Calculated properties

When rhombohedral Ce1 S2 Y1 (R-3m) is calculated with r2SCAN, the energy of formation is -2.32 eV/atom.